Formula, Functional, Remark, Electronic dielectric constant, Static dielectric constant
amorphous Zr82La18 oxynitride with 42% N, r²SCAN+rVV10, a learned potential made the glass, 6.04, 28.7